Crystal  Symmetry  System  Theory  Remark  Result
Pr4Si3S12  R3c  at 300 K  DFT-r2SCAN  -  median free path (heat carriers) 5.2 nm; median speed (heat carriers) 1.7 km/s; median lifetime (heat carriers) 3.6 ps
non-crystalline O$_{0.6667}$Hf$_{0.1667}$Si$_{0.1667}$  -  interstitial C atom  DFT-HSE06  this method missed its lab check; a learned potential made the glass  standard deviation over sites of the vertical level above valence band (charge -2 to -1) 0.46 eV; standard deviation over sites of the vertical level above valence band (charge -3 to -2) 0.53 eV